Ir3Co (space group C2/m, monoclinic) by r²SCAN → Co-site Vzz -3.22 ×10²¹ V/m², magnitude of the Co quadrupole coupling constant 32.7 MHz, highest nuclear quadrupole resonance frequency of cobalt 7.01 MHz